## orthorhombic cesium zinc telluride (Cs2Zn3Te4) (#72)
r2SCAN meta-GGA results
volume of the conventional unit cell: 1265 Å³
number of formula units Z: 4

## trigonal TlGeBiI6 (#149)
DFT (PBEsol) results
cell volume: 378.7 Å³
number of formula units Z: 1

## Na3PO4 (Pmn21)
r2SCAN meta-GGA results
cell volume (16 atoms): 216.8 Å³
volume per atom: 13.55 Å³

## cubic Ba2RuBO6 (#225)
HSE06 hybrid DFT results
remark: not the ground state
volume of the conventional unit cell: 448.1 Å³
number of formula units Z: 4

## tetragonal Co-Pd-Ni compound CoPd2Ni (#123)
EAM (force field) results
volume of the conventional unit cell: 52.61 Å³
number of atoms in the cell: 4

## Na2IrBr6 (Fm-3m)
AM05 results
unit cell volume: 1044 Å³
number of atoms in the cell: 36

## monoclinic scandium zirconium oxide (Sc3ZrO) (#8)
MACE-MPA-0 (machine-learned potential) results
conventional cell volume (Z = 4): 384.8 Å³
volume per atom: 19.24 Å³

## monoclinic cobalt cadmium oxide (CoCd2O3) (#9)
DFT (PBEsol) results
remark: not the ground state
conventional cell volume (24 atoms): 343.2 Å³